Simulation summary

| compound | symmetry | theory | result |
|---|---|---|---|
| La3S5 | P63/mcm | r²SCAN | bare conduction-electron plasma energy Ep 2.94 eV; minimum unscreened plasma energy over polarizations 0.16 eV; lowest plasmon energy ħω_pl 1.78 eV; interband transition threshold 2.27 eV; optical transparency window width ΔE above the plasmon 0.49 eV; solar absorptance αs (opaque) 67 % |
| SrNi6Cu6 | Immm | r²SCAN | bare conduction-electron plasma energy Ep 3.75 eV; minimum unscreened plasma energy over polarizations 2.95 eV; lowest plasmon energy ħω_pl 8.87 eV; localized surface plasmon resonance quality factor −ε1/ε2 at 633 nm 0.30; solar absorptance αs (opaque) 37 %; T_vis of a 10 nm film 27 % |
| CaMgAu4 | P6/mmm | r²SCAN | bare conduction-electron plasma energy Ep 7.06 eV; minimum unscreened plasma energy over polarizations 5.26 eV; lowest plasmon energy ħω_pl 3.02 eV; optical transparency window width ΔE above the plasmon 0.00 eV; localized surface plasmon resonance quality factor −ε1/ε2 at 633 nm 0.98; solar absorptance αs (opaque) 30 % |
| Ru2Ir | Pnma | r²SCAN | bare conduction-electron plasma energy Ep 7.49 eV; minimum unscreened plasma energy over polarizations 6.98 eV; lowest plasmon energy ħω_pl 10.01 eV; solar absorptance αs (opaque) 28 %; T_vis of a 10 nm film 6 %; spectral width of the hyperbolic regime 0.00 eV |
| Sr2Pt9Al16 | Immm | r²SCAN | bare conduction-electron plasma energy Ep 4.24 eV; minimum unscreened plasma energy over polarizations 2.35 eV; lowest plasmon energy ħω_pl 16.80 eV; localized surface plasmon resonance quality factor −ε1/ε2 at 633 nm 0.54; solar absorptance αs (opaque) 39 %; T_vis of a 10 nm film 39 % |
| sodium thallide (NaTl) | Cmcm | r²SCAN | bare conduction-electron plasma energy Ep 5.11 eV; minimum unscreened plasma energy over polarizations 2.80 eV; lowest plasmon energy ħω_pl 9.46 eV; localized surface plasmon resonance quality factor −ε1/ε2 at 633 nm 1.9; solar absorptance αs (opaque) 26 %; T_vis of a 10 nm film 44 % |
| Cu2AgZn | Cmcm | r²SCAN | bare conduction-electron plasma energy Ep 8.20 eV; minimum unscreened plasma energy over polarizations 7.35 eV; localized surface plasmon resonance quality factor −ε1/ε2 at 633 nm 3.1; solar absorptance αs (opaque) 17 %; T_vis of a 10 nm film 41 %; spectral width of the hyperbolic regime 0.00 eV |
| LaPdPtIn | R3m | r²SCAN | bare conduction-electron plasma energy Ep 5.08 eV; minimum unscreened plasma energy over polarizations 3.59 eV; lowest plasmon energy ħω_pl 11.58 eV; localized surface plasmon resonance quality factor −ε1/ε2 at 633 nm 0.15; solar absorptance αs (opaque) 40 %; T_vis of a 10 nm film 39 % |
| BaCu3Si2 | C2/m | r²SCAN | bare conduction-electron plasma energy Ep 4.18 eV; minimum unscreened plasma energy over polarizations 2.66 eV; lowest plasmon energy ħω_pl 12.51 eV; localized surface plasmon resonance quality factor −ε1/ε2 at 633 nm 0.16; solar absorptance αs (opaque) 43 %; T_vis of a 10 nm film 34 % |
| Ti5Nb2Mo5 | C2/m | r²SCAN | bare conduction-electron plasma energy Ep 3.86 eV; minimum unscreened plasma energy over polarizations 2.99 eV; lowest plasmon energy ħω_pl 10.54 eV; localized surface plasmon resonance quality factor −ε1/ε2 at 633 nm 0.16; solar absorptance αs (opaque) 35 %; T_vis of a 10 nm film 19 % |
| Hf3AsP2 | P63/mmc | r²SCAN | bare conduction-electron plasma energy Ep 4.23 eV; minimum unscreened plasma energy over polarizations 4.06 eV; lowest plasmon energy ħω_pl 19.68 eV; localized surface plasmon resonance quality factor −ε1/ε2 at 633 nm 0.53; solar absorptance αs (opaque) 40 %; T_vis of a 10 nm film 37 % |
| YMgAu2Al2 | P-3m1 | r²SCAN | bare conduction-electron plasma energy Ep 5.59 eV; minimum unscreened plasma energy over polarizations 4.62 eV; lowest plasmon energy ħω_pl 13.67 eV; localized surface plasmon resonance quality factor −ε1/ε2 at 633 nm 0.50; solar absorptance αs (opaque) 38 %; T_vis of a 10 nm film 40 % |
| Pd5Au2Te | I4/mmm | r²SCAN | bare conduction-electron plasma energy Ep 4.61 eV; minimum unscreened plasma energy over polarizations 4.53 eV; localized surface plasmon resonance quality factor −ε1/ε2 at 633 nm 0.34; solar absorptance αs (opaque) 37 %; T_vis of a 10 nm film 23 %; spectral width of the hyperbolic regime 0.00 eV |
| SrZn2Sn2 | P4/nmm | r²SCAN | bare conduction-electron plasma energy Ep 4.87 eV; minimum unscreened plasma energy over polarizations 1.57 eV; lowest plasmon energy ħω_pl 12.19 eV; solar absorptance αs (opaque) 42 %; T_vis of a 10 nm film 16 %; spectral width of the hyperbolic regime 0.36 eV |
| Ca6O5F | C2/m | r²SCAN | bare conduction-electron plasma energy Ep 3.21 eV; minimum unscreened plasma energy over polarizations 3.13 eV; lowest plasmon energy ħω_pl 1.83 eV; optical transparency window width ΔE above the plasmon 3.73 eV; solar absorptance αs (opaque) 54 %; T_vis of a 10 nm film 97 % |
| Y2CoCuC | P4/mmm | r²SCAN | bare conduction-electron plasma energy Ep 3.14 eV; minimum unscreened plasma energy over polarizations 3.00 eV; lowest plasmon energy ħω_pl 13.53 eV; solar absorptance αs (opaque) 49 %; T_vis of a 10 nm film 31 %; spectral width of the hyperbolic regime 0.00 eV |
| LaIrAl4Si2 | P4/mmm | r²SCAN | bare conduction-electron plasma energy Ep 3.55 eV; minimum unscreened plasma energy over polarizations 3.04 eV; lowest plasmon energy ħω_pl 15.87 eV; solar absorptance αs (opaque) 45 %; T_vis of a 10 nm film 21 %; spectral width of the hyperbolic regime 0.00 eV |
| Ca2RhPd | P4/mmm | r²SCAN | bare conduction-electron plasma energy Ep 5.20 eV; minimum unscreened plasma energy over polarizations 4.81 eV; lowest plasmon energy ħω_pl 9.87 eV; localized surface plasmon resonance quality factor −ε1/ε2 at 633 nm 0.93; solar absorptance αs (opaque) 33 %; T_vis of a 10 nm film 43 % |
| LaTaRu | P4/nmm | r²SCAN | bare conduction-electron plasma energy Ep 4.45 eV; lowest plasmon energy ħω_pl 12.84 eV; solar absorptance αs (opaque) 44 %; T_vis of a 10 nm film 20 %; spectral width of the hyperbolic regime 0.00 eV; absorptive part ε2 of the interband dielectric function averaged from 800 to 2500 nm 25 |
| Pd4SnGe3 | Pm | r²SCAN | bare conduction-electron plasma energy Ep 4.99 eV; minimum unscreened plasma energy over polarizations 4.38 eV; lowest plasmon energy ħω_pl 16.83 eV; localized surface plasmon resonance quality factor −ε1/ε2 at 633 nm 0.00; solar absorptance αs (opaque) 40 %; T_vis of a 10 nm film 20 % |
| Ca5Y3Se8 | R-3m | r2SCAN+rVV10 | bare conduction-electron plasma energy Ep 3.85 eV; minimum unscreened plasma energy over polarizations 3.51 eV; lowest plasmon energy ħω_pl 1.75 eV; optical transparency window width ΔE above the plasmon 1.85 eV; solar absorptance αs (opaque) 61 %; T_vis of a 10 nm film 90 % |
| YMgAg | Pnma | r²SCAN | bare conduction-electron plasma energy Ep 3.31 eV; minimum unscreened plasma energy over polarizations 2.44 eV; lowest plasmon energy ħω_pl 11.39 eV; localized surface plasmon resonance quality factor −ε1/ε2 at 633 nm 1.0; solar absorptance αs (opaque) 32 %; T_vis of a 10 nm film 38 % |
| ZrAgAuZn | F-43m | r²SCAN | bare conduction-electron plasma energy Ep 3.85 eV; lowest plasmon energy ħω_pl 12.50 eV; solar absorptance αs (opaque) 46 %; T_vis of a 10 nm film 28 %; absorptive part ε2 of the interband dielectric function averaged from 800 to 2500 nm 32 |
| Ca2NiAl4Si2 | I4/mmm | r²SCAN | bare conduction-electron plasma energy Ep 2.26 eV; minimum unscreened plasma energy over polarizations 1.45 eV; lowest plasmon energy ħω_pl 15.07 eV; solar absorptance αs (opaque) 53 %; T_vis of a 10 nm film 19 %; spectral width of the hyperbolic regime 0.00 eV |
| Ta6Rh5Pd | Immm | r²SCAN | bare conduction-electron plasma energy Ep 6.38 eV; minimum unscreened plasma energy over polarizations 6.20 eV; lowest plasmon energy ħω_pl 23.09 eV; solar absorptance αs (opaque) 35 %; T_vis of a 10 nm film 15 %; spectral width of the hyperbolic regime 0.00 eV |
| Mg3Ag | P63/mmc | r²SCAN | bare conduction-electron plasma energy Ep 7.24 eV; lowest plasmon energy ħω_pl 10.75 eV; localized surface plasmon resonance quality factor −ε1/ε2 at 633 nm 1.4; solar absorptance αs (opaque) 19 %; T_vis of a 10 nm film 20 %; spectral width of the hyperbolic regime 0.00 eV |
| PtCu3Au | C2/c | r²SCAN | bare conduction-electron plasma energy Ep 6.35 eV; minimum unscreened plasma energy over polarizations 6.15 eV; localized surface plasmon resonance quality factor −ε1/ε2 at 633 nm 0.53; solar absorptance αs (opaque) 32 %; T_vis of a 10 nm film 27 %; spectral width of the hyperbolic regime 0.00 eV |
| VB | Pnma | r²SCAN | bare conduction-electron plasma energy Ep 3.59 eV; minimum unscreened plasma energy over polarizations 3.22 eV; lowest plasmon energy ħω_pl 11.18 eV; solar absorptance αs (opaque) 43 %; T_vis of a 10 nm film 21 %; spectral width of the hyperbolic regime 0.00 eV |
| ZrTiC2 | R-3m | r²SCAN | bare conduction-electron plasma energy Ep 3.58 eV; minimum unscreened plasma energy over polarizations 3.51 eV; lowest plasmon energy ħω_pl 16.54 eV; solar absorptance αs (opaque) 50 %; T_vis of a 10 nm film 29 %; spectral width of the hyperbolic regime 0.00 eV |
| TaNi9Sn2 | P4/mmm | r²SCAN | bare conduction-electron plasma energy Ep 2.06 eV; minimum unscreened plasma energy over polarizations 1.30 eV; lowest plasmon energy ħω_pl 16.53 eV; localized surface plasmon resonance quality factor −ε1/ε2 at 633 nm 0.24; solar absorptance αs (opaque) 37 %; T_vis of a 10 nm film 21 % |
| Ag2Zn5Al | Pbam | r²SCAN | bare conduction-electron plasma energy Ep 8.20 eV; minimum unscreened plasma energy over polarizations 7.23 eV; lowest plasmon energy ħω_pl 11.40 eV; localized surface plasmon resonance quality factor −ε1/ε2 at 633 nm 2.0; solar absorptance αs (opaque) 15 %; T_vis of a 10 nm film 22 % |
| BaMg5Si2 | Immm | r²SCAN | bare conduction-electron plasma energy Ep 1.90 eV; minimum unscreened plasma energy over polarizations 1.65 eV; lowest plasmon energy ħω_pl 11.43 eV; solar absorptance αs (opaque) 47 %; T_vis of a 10 nm film 17 %; spectral width of the hyperbolic regime 0.00 eV |